CuZnBS3 (space group C2221); PBEsol, on the structure from r2SCAN; optical dielectric constant ε∞ (PBEsol): 7.67
rhombohedral KNi₂S₃ (space group R3̄m); PBEsol, on the structure from r2SCAN; optical dielectric constant ε∞ (PBEsol): 12.92